{"compound": "ceria (CeO2)", "space_group": "Fm-3m", "system": "interstitial Co, in the growth that favours it most", "method": "r²SCAN with HSE06 band edges", "remark": "further charges may be stable", "energy of defect formation with the Fermi level at the gap centre [eV]": 0.42}
{"compound": "Mg3Si6P8", "space_group": "P4332, no. 212", "system": "point defect O(P), at (0.11, 0.14, 0.38), Wyckoff 24e, for the growth condition that minimizes the defect's E_f", "method": "r²SCAN with HSE06 band edges", "energy of defect formation with the Fermi level at the gap centre [eV]": 1.57}
{"compound": "SbAs3Se6", "space_group": "P21/m", "system": "Sb on As's site, site 2e at 0.91 0.25 0.15, in the growth that favours it most", "method": "r²SCAN+rVV10 with HSE06 band edges", "energy of defect formation with the Fermi level at the gap centre [eV]": -0.01}
{"compound": "Sr2(NO3)(OH)3", "space_group": "P-62m", "system": "F on O's site, site 3f at 0.81 0 0, in equilibrium with the phases into which the crystal would decompose", "method": "r²SCAN with HSE06 band edges", "energy of defect formation with the Fermi level at the gap centre [eV]": 2.15}
{"compound": "Ag4SiO4", "space_group": "P42/n", "system": "interstitial Si, in equilibrium with the phases into which the crystal would decompose", "method": "r²SCAN with HSE06 band edges", "remark": "further charges may be stable", "energy of defect formation with the Fermi level at the gap centre [eV]": 7.11}
{"compound": "CuGa3As2Se2", "space_group": "P-4m2, no. 115", "system": "point defect F(Se), under the most favorable growth conditions for the defect", "method": "r²SCAN with HSE06 band edges", "energy of defect formation with the Fermi level at the gap centre [eV]": 1.70}
{"compound": "RhSnS", "space_group": "P21/c, no. 14", "system": "point defect P(S), under the most favorable growth conditions for the defect", "method": "r²SCAN with HSE06 band edges", "energy of defect formation with the Fermi level at the gap centre [eV]": 1.37}
{"compound": "BaMo4O8(PO4)2", "space_group": "I-42m", "system": "Ta on Mo's site, in the growth that favours it most", "method": "r²SCAN with HSE06 band edges", "energy of defect formation with the Fermi level at the gap centre [eV]": 1.28}
{"compound": "LiBeN", "space_group": "P21/c", "system": "Al on Be's site, in the growth that favours it most", "method": "r²SCAN with HSE06 band edges", "energy of defect formation with the Fermi level at the gap centre [eV]": 1.03}
{"compound": "In4As3P", "space_group": "P-43m", "system": "P on As's site, in the growth that favours it most", "method": "r²SCAN+rVV10 with HSE06 band edges", "energy of defect formation with the Fermi level at the gap centre [eV]": -0.01}
{"compound": "Ca4(CN2)N2", "space_group": "Pnma, no. 62", "system": "point defect Li(Ca), growth environment most conducive to this defect, lattice site 4c (0.11, 0.25, 0.17)", "method": "r²SCAN with HSE06 band edges", "energy of defect formation with the Fermi level at the gap centre [eV]": 0.84}
{"compound": "Sr2ZnS3", "space_group": "Pnma, no. 62", "system": "point defect Zn(S), growth environment most conducive to this defect, lattice site 4c (0.01, 0.25, 0.4)", "method": "r²SCAN with HSE06 band edges", "energy of defect formation with the Fermi level at the gap centre [eV]": 2.23}
{"compound": "Hg2Ge2AsP3", "space_group": "C2, no. 5", "system": "point defect V(Ge), under the most favorable growth conditions for the defect", "method": "r²SCAN with HSE06 band edges", "energy of defect formation with the Fermi level at the gap centre [eV]": 1.10}
{"compound": "Rb2TbYO4", "space_group": "P-3m1, no. 164", "system": "point defect Ba(Rb), under the most favorable growth conditions for the defect", "method": "r²SCAN with HSE06 band edges", "remark": "further charges may be stable", "energy of defect formation with the Fermi level at the gap centre [eV]": -0.21}
{"compound": "alpha-BaSn(PO4)2", "system": "point defect K(Ba), under the most favorable growth conditions for the defect", "method": "r²SCAN with HSE06 band edges", "remark": "further charges may be stable", "energy of defect formation with the Fermi level at the gap centre [eV]": -0.12}
{"compound": "cadmium monosulfide (CdS)", "space_group": "P63mc, no. 186", "system": "point defect Ag(Cd), 2b position, (x, y, z) = (1/3, 2/3, 0.25), growth chemical potentials giving the defect its lowest E_form", "method": "r²SCAN+rVV10 with HSE06 band edges", "remark": "further charges may be stable", "energy of defect formation with the Fermi level at the gap centre [eV]": 0.70}
{"compound": "Ca2Pt3O8", "space_group": "R-3m, no. 166", "system": "point defect H(i), reservoirs: phases into which the host would decompose", "method": "r²SCAN with HSE06 band edges", "remark": "further charges may be stable", "energy of defect formation with the Fermi level at the gap centre [eV]": 1.46}
{"compound": "Mg5CdS6", "space_group": "C2/m, no. 12", "system": "point defect Mg(i), under the most favorable growth conditions for the defect", "method": "r²SCAN with HSE06 band edges", "remark": "further charges may be stable", "energy of defect formation with the Fermi level at the gap centre [eV]": 2.95}
{"compound": "arsenopyrite iron arsenide sulfide", "system": "point defect V(S), under the most favorable growth conditions for the defect", "method": "r²SCAN with HSE06 band edges", "energy of defect formation with the Fermi level at the gap centre [eV]": 3.07}
{"compound": "Mg2P2Se6", "space_group": "R-3, no. 148", "system": "point defect Sb(Se), under the most favorable growth conditions for the defect", "method": "r²SCAN+rVV10 with HSE06 band edges", "energy of defect formation with the Fermi level at the gap centre [eV]": 1.99}
{"compound": "Ga2Si2O7", "space_group": "P21/c, no. 14", "system": "point defect Al(Si), under the most favorable growth conditions for the defect", "method": "r²SCAN with HSE06 band edges", "energy of defect formation with the Fermi level at the gap centre [eV]": 0.92}
{"compound": "Sc2(SeO3)2(SeO4)", "space_group": "P21/c, no. 14", "system": "point defect V(Se), 4e site (0.29, 0.1, 0.05), in equilibrium with the decomposition products of the host", "method": "r²SCAN with HSE06 band edges", "energy of defect formation with the Fermi level at the gap centre [eV]": 3.42}
{"compound": "CdZnTe2", "space_group": "P3m1, no. 156", "system": "point defect Cd(Zn), under the most favorable growth conditions for the defect", "method": "r²SCAN+rVV10 with HSE06 band edges", "energy of defect formation with the Fermi level at the gap centre [eV]": -0.09}